Calculated properties

monoclinic Y3La3Ta2O14 (C2) by DFT-PBEsol -> unit cell volume 617.1 Å³, number of atoms in the cell 44
rhombohedral AlSiS (R-3m) by r2SCAN+D4 -> unit cell volume (hexagonal axes) 386.1 Å³, number of atoms in the cell 18, volume per atom 21.45 Å³
orthorhombic PtCu (Pmmn) by PET-OMAD-S (machine-learned potential) -> unit cell volume 53.42 Å³, number of atoms in the cell 4
monoclinic Ga3BAsSb2P (Pm) by DFT-HSE06 -> unit cell volume 177.7 Å³, number of formula units Z 1, volume per atom 22.21 Å³
cubic LiSiB (F-43m) by DFT-r2SCAN -> unit cell volume 124.4 Å³, number of formula units Z 4
monoclinic strontium dicarbide by DFT-r2SCAN -> unit cell volume (Z = 4) 231.6 Å³
B2 cadmium(II) oxide by DFT-HSE06 -> unit cell volume 24.06 Å³, number of formula units Z 1, volume per atom 12.03 Å³
rhombohedral BAl5N6 (R32) by DFT (LDA) -> unit cell volume (hexagonal axes) 335.1 Å³, number of atoms in the cell 36
CrB-type HfAl (Cmcm) by DFT-r2SCAN -> unit cell volume 149.8 Å³, number of formula units Z 4
hexagonal nickel monosulfide by DFT-PBE -> unit cell volume (4 atoms) 53.53 Å³
tetragonal SiC3 (P-4m2) by PET-OMAD-S (machine-learned potential) -> unit cell volume (Z = 1) 31.69 Å³
Ge2ZnO3 (P4mm) by rev-vdW-DF2 -> unit cell volume (12 atoms) 179.4 Å³
post-perovskite magnesium metagermanate by vdW-DF2 -> unit cell volume (20 atoms) 198.5 Å³
cubic Y2MgSe4 (Fd-3m) by DFT-r2SCAN -> unit cell volume 1575 Å³, number of formula units Z 8
Cu5C2S (P63mc) by DFT-r2SCAN -> unit cell volume 192.3 Å³, number of atoms in the cell 16
cubic Mg7Ag (Im-3m) by DFT-PBE -> unit cell volume 345.1 Å³, number of formula units Z 2, volume per atom 21.57 Å³
USbTe (P4/nmm) by DFT-PBEsol -> unit cell volume (Z = 2) 159.2 Å³, volume per atom 26.53 Å³
triclinic C18H20CuN6O14 (P-1) by r2SCAN+rVV10 -> unit cell volume (Z = 1) 541.6 Å³
chalcopyrite Ga0.5Al0.5P by GFN1-xTB (tight binding) -> unit cell volume (16 atoms) 350.6 Å³
tetragonal Ga8Si (P4_2/n) by DFT-r2SCAN -> unit cell volume 344.0 Å³, number of atoms in the cell 18
tetragonal Ca2Ni6P5 (I4/mmm) by DFT-r2SCAN -> unit cell volume 350.8 Å³, number of atoms in the cell 26, volume per atom 13.49 Å³
AgBS3 (P21/c) by DFT-r2SCAN -> unit cell volume (Z = 4) 394.2 Å³
HfNbZr2Ti4As4 (Amm2) by PET-MAD-S 1.6 (machine-learned potential) -> unit cell volume 414.1 Å³, number of atoms in the cell 24
Mg4SnGeO8 (Cm) by MACE-MPA-0 (machine-learned potential) -> unit cell volume 292.4 Å³, number of atoms in the cell 28
ZrCu4Mg (F-43m) by HSE12 -> unit cell volume (24 atoms) 353.5 Å³
Nb3MoCo8 (P-4m2) by SevenNet-0 (machine-learned potential) -> unit cell volume (Z = 1) 151.9 Å³
cubic Ag3Ir (Pm-3m) by DFT-PBEsol -> unit cell volume (Z = 1) 63.36 Å³
cubic NaFePd6 (Fm-3m) by DFT-r2SCAN -> unit cell volume 476.2 Å³, number of formula units Z 4, volume per atom 14.88 Å³
AgIn2 (I4/mmm) by AM05 -> unit cell volume 130.6 Å³, number of formula units Z 2
cubic PdSiAs (F-43m) by MACE-MPA-0 (machine-learned potential) -> unit cell volume 214.4 Å³, number of atoms in the cell 12, volume per atom 17.87 Å³
hexagonal hafnium diphosphide (HfP2) (P6/mmm) by PET-OMAD-S (machine-learned potential) -> unit cell volume (Z = 1) 46.92 Å³
tetragonal Mg2TiNi2 (I4/mmm) by DFT-r2SCAN -> unit cell volume (10 atoms) 155.2 Å³